Simulation summary

[PET-OMat-S (machine-learned potential)] K₂VNbO₆ (P4/mmm, No. 123): unit cell volume = 124.6 Å³, number of formula units Z = 1
[r2SCAN] Sn₅Si (P-3m1, No. 164): unit cell volume (Z = 2) = 391.2 Å³
[r2SCAN] LaPdSn (P-62m): unit cell volume = 216.4 Å³, number of atoms in the cell = 9
[PBEsol] WAlO₄ (C2/m, No. 12): unit cell volume (24 atoms) = 237.8 Å³, volume per atom = 9.908 Å³
[PBEsol] CsRbPdH₄ (P-4n2, No. 118): unit cell volume = 306.4 Å³, number of atoms in the cell = 14
[MACE-MPA-0 (machine-learned potential)] ScInGa₂O₆ (R3, No. 146): unit cell volume (hexagonal axes) = 338.0 Å³, number of atoms in the cell = 30
[vdW-DF3-opt2] Pt₁₀SnGe (P-1, No. 2): unit cell volume = 188.4 Å³, number of formula units Z = 1, volume per atom = 15.70 Å³
[r2SCAN] Na₃MgP (P4/nmm, No. 129): unit cell volume = 561.2 Å³, number of formula units Z = 4, volume per atom = 28.06 Å³
[r²SCAN+U] BaCu₂MnO₆ (R-3, No. 148): unit cell volume (hexagonal axes) = 408.0 Å³, number of atoms in the cell = 30, volume per atom = 13.60 Å³
[rev-vdW-DF2] Y₄AlFe₃I₄ (Cm, No. 8): unit cell volume (24 atoms) = 633.7 Å³
[r2SCAN] Be₂Sn₂AsP₃ (C2, No. 5): unit cell volume = 327.4 Å³, number of atoms in the cell = 16
[r²SCAN+rVV10] YAsS4 (P-1): unit cell volume (Z = 2) = 294.1 Å³